{"compound": "Ca4As3", "space_group": "Pbam", "method": "r²SCAN+rVV10", "formation energy from the elements [eV atom⁻¹]": -1.4}
{"compound": "Ni3 Sc4 Si1", "space_group": "Pmm2, no. 25", "method": "r²SCAN", "real part of the dielectric constant at a wavelength of 633 nm": -3.4, "imaginary part of the relative permittivity at 633 nm": 18}
{"compound": "Ca11 In9 Pd4", "space_group": "Cmmm, no. 65", "method": "r²SCAN", "plasma energy [eV]": 3.24, "root-mean-square Fermi velocity [×10⁵ m/s]": 4.25, "resistivity–mean free path product (ρλ) [×10⁻¹⁶ Ω m²]": 21.8, "lowest plasma frequency ω_p [eV]": 2.34, "maximum plasma frequency [eV]": 4.12, "figure of merit ρλ along the optimal transport axis [×10⁻¹⁶ Ω m²]": 16.3}
{"compound": "Al2 Au1 Hf6", "space_group": "P-62m, no. 189", "method": "r²SCAN", "stiffness coefficient c11 [GPa]": 217, "stiffness coefficient c12 [GPa]": 94.0, "stiffness coefficient c13 [GPa]": 82.4, "stiffness coefficient c33 [GPa]": 202, "stiffness coefficient c44 [GPa]": 84.7}
{"compound": "Cd2 Hg1 S2 Se1", "space_group": "Cmc21, no. 36", "system": "self-trapped hole (STH)", "method": "r²SCAN+rVV10", "remark": "no self-trapped carrier was found", "energy gain upon self-trapping [eV]": 0.00}
{"compound": "In1 La2 Ni9", "space_group": "Cmmm, no. 65", "method": "r²SCAN", "d_NN(Ni–Ni) [angstrom]": 2.41, "minimum Ni–In interatomic distance [angstrom]": 2.55, "minimum La–Ni interatomic distance [angstrom]": 2.82}
{"compound": "Ga3 Pd12 Ta1", "space_group": "P4/mmm, no. 123", "method": "r²SCAN", "interband ε_2 averaged over 800–2500 nm": 34}
{"compound": "BaAu2P4", "space_group": "Fddd", "method": "r²SCAN with HSE06 band edges", "p-type doping limit above the VBM [eV]": -0.87, "n-type Fermi-level limit below the conduction band edge [eV]": -0.47}
{"compound": "Mo1 Si1 Zr1", "space_group": "I4/mmm, no. 139", "method": "PBEsol+DMFT", "maximum PM-phase persistent d-shell moment [μB]": 0.064, "instantaneous d-shell moment (maximum over sites) [μB]": 1.723, "quasiparticle mass enhancement": 1.056}
{"compound": "AgScSe2(10-10) on top of SrIn2O4(100)", "method": "r²SCAN+rVV10", "interface separation energy [J/m^2]": 1.07, "shortest interfacial contact distance [angstrom]": 1.85, "interfacial dipole [eV]": 3.02}
{"compound": "Al5 Cu6 Y1", "space_group": "Fddd, no. 70", "method": "r²SCAN", "unscreened intraband plasma energy [eV]": 3.76, "unscreened plasma energy (minimum over polarisation directions) [eV]": 3.56, "energy of the lowest-lying plasmon [eV]": 15.66, "LSPR quality factor −ε′/ε″ (λ = 633 nm)": 0.06, "solar absorptance of an opaque sample [%]": 38, "luminous transmittance of a 10 nm thick film [%]": 18}
{"compound": "AuSn4(001) on top of Ca2SnO4(010)", "method": "r²SCAN+rVV10", "shortest interfacial contact distance [angstrom]": 2.08, "interfacial dipole [eV]": -0.62}